DFT results

Task: estimate the r2SCAN result for Ra2MgPaO6 (Fm-3m).
Answer: unit-cell volume (40 atoms) 628.0 Å³

Q: What does optPBE-vdW give for Ta2Ru3VN6 (P-6m2)?
A: The unit cell volume (Z = 1) is 127.4 Å³ and the volume per atom is 10.61 Å³.

Task: estimate the r2SCAN result for LaMn2Al10 (Cmcm).
Answer: unit-cell volume 867.4 Å³ and number of atoms in the cell 52

Task: estimate the mBEEF result for 2H-SiC.
Answer: unit cell volume 40.98 Å³ and number of formula units Z 2

Q: What does PBE give for LaNiZn (P-62m)?
A: The conventional cell volume is 181.2 Å³ and the number of atoms in the cell is 9.

Task: estimate the PW91 result for Cu.
Answer: unit cell volume (4 atoms) 48.06 Å³

Task: estimate the r2SCAN+rVV10 result for Cu3(SeO3)2Br2 (C2/m).
Answer: cell volume 420.4 Å³ and number of atoms in the cell 26

Task: estimate the BEEF-vdW result for CsGdHgSe3 (Cmcm).
Answer: conventional cell volume (Z = 4) 819.8 Å³

Task: estimate the SevenNet-l3i5 (machine-learned potential) result for Co2Pd (P-6m2).
Answer: unit cell volume (6 atoms) 76.19 Å³ and volume per atom 12.70 Å³

Task: estimate the MACE-MPA-0 (machine-learned potential) result for CaSnTi2O6 (P4/mmm).
Answer: volume of the conventional unit cell 119.9 Å³, number of formula units Z 1 and volume per atom 11.99 Å³

Task: estimate the HSE06+D3(BJ) result for Mg2TeCl2 (P-3m1).
Answer: volume of the unit cell 115.1 Å³, number of formula units Z 1 and volume per atom 23.03 Å³

Task: estimate the PBEsol result for In5AsAlP7 (R3m).
Answer: unit cell volume (hexagonal axes, 42 atoms) 1015 Å³